Simulation summary

formula; symmetry; method; result
Au2YGe2; #139; r2SCAN meta-GGA; "field gradient's asymmetry (Y) 0.00; field gradient Vzz (Ge) 2.56 ×10²¹ V/m²; field gradient's asymmetry (Ge) 0.00; quadrupole coupling size (Ge) 12.1 MHz; highest NQR line (Ge) 2.02 MHz"
PtFeNb2; #123; r2SCAN meta-GGA; "field gradient's asymmetry (Nb) 0.00; field gradient Vzz (Fe) -0.75 ×10²¹ V/m²; field gradient's asymmetry (Fe) 0.00"